Q: What does PBEsol+DMFT give for the (001) surface of CoNi (space group C2/m) (3.8 Å film)?
A: The Sommerfeld coefficient γ is 94.54 mJ/(mol K²).